First-principles data

With r2SCAN+rVV10, we obtain for tetragonal AgHg2AlTe4 [No. 121] a per-axis rms displacement of Ag atoms from equilibrium at 0 K of 0.054 Å, a per-axis rms displacement of Hg atoms from equilibrium at 0 K of 0.048 Å, a per-axis rms displacement of Al atoms from equilibrium at 0 K of 0.056 Å and a per-axis rms displacement of Te atoms from equilibrium at 0 K of 0.043 Å.
Calculations on rhombohedral BiScIn2O6 [No. 146] with DFT (r2SCAN) yield a per-axis rms displacement of Bi atoms from equilibrium at 0 K of 0.031 Å, a per-axis rms displacement of Sc atoms from equilibrium at 0 K of 0.041 Å, a per-axis rms displacement of In atoms from equilibrium at 0 K of 0.033 Å and a per-axis rms displacement of O atoms from equilibrium at 0 K of 0.057 Å.
With DFT (r2SCAN), we obtain for YRhB4 [Pbam] a per-axis rms displacement of Y atoms from equilibrium at 0 K of 0.033 Å, a per-axis rms displacement of Rh atoms from equilibrium at 0 K of 0.031 Å and a per-axis rms displacement of B atoms from equilibrium at 0 K of 0.055 Å.
Calculations on rhombohedral potassium lanthanum sulfide [No. 166] with r2SCAN+rVV10 yield a per-axis rms displacement of K atoms from equilibrium at 0 K of 0.061 Å, a per-axis rms displacement of La atoms from equilibrium at 0 K of 0.037 Å and a per-axis rms displacement of S atoms from equilibrium at 0 K of 0.055 Å.
With r2SCAN+rVV10, we obtain for BiCu3O2(SeO3)2I [Pmmn] a per-axis rms displacement of Bi atoms from equilibrium at 0 K of 0.032 Å, a per-axis rms displacement of Cu atoms from equilibrium at 0 K of 0.045 Å, a per-axis rms displacement of Se atoms from equilibrium at 0 K of 0.039 Å, a per-axis rms displacement of I atoms from equilibrium at 0 K of 0.044 Å and a per-axis rms displacement of O atoms from equilibrium at 0 K of 0.062 Å.
Calculations on orthorhombic NiScGaO4 [No. 74] with r2SCAN+U yield a per-axis rms displacement of Ni atoms from equilibrium at 0 K of 0.039 Å, a per-axis rms displacement of Sc atoms from equilibrium at 0 K of 0.040 Å, a per-axis rms displacement of Ga atoms from equilibrium at 0 K of 0.035 Å and a per-axis rms displacement of O atoms from equilibrium at 0 K of 0.052 Å.
Calculations on Ba4Mn2O7 [Cmce] with r2SCAN+U yield a per-axis rms displacement of Ba atoms from equilibrium at 0 K of 0.035 Å, a per-axis rms displacement of Mn atoms from equilibrium at 0 K of 0.037 Å and a per-axis rms displacement of O atoms from equilibrium at 0 K of 0.061 Å.
Calculations on alpha-MgPd3 [No. 139] with DFT (r2SCAN) yield a per-axis rms displacement of Mg atoms from equilibrium at 0 K of 0.056 Å and a per-axis rms displacement of Pd atoms from equilibrium at 0 K of 0.037 Å.
Calculations on tetragonal nickel(II) antimonate [No. 136] with r2SCAN+U yield a per-axis rms displacement of Ni atoms from equilibrium at 0 K of 0.037 Å, a per-axis rms displacement of Sb atoms from equilibrium at 0 K of 0.028 Å and a per-axis rms displacement of O atoms from equilibrium at 0 K of 0.053 Å.
With DFT (r2SCAN), we obtain for trigonal CaMg2(PO4)2 [No. 147] a per-axis rms displacement of Ca atoms from equilibrium at 0 K of 0.050 Å, a per-axis rms displacement of Mg atoms from equilibrium at 0 K of 0.052 Å, a per-axis rms displacement of P atoms from equilibrium at 0 K of 0.042 Å and a per-axis rms displacement of O atoms from equilibrium at 0 K of 0.063 Å.
With DFT (r2SCAN), we obtain for orthorhombic FeCo6Ga5 [No. 65] a per-axis rms displacement of Fe atoms from equilibrium at 0 K of 0.039 Å, a per-axis rms displacement of Co atoms from equilibrium at 0 K of 0.040 Å and a per-axis rms displacement of Ga atoms from equilibrium at 0 K of 0.038 Å.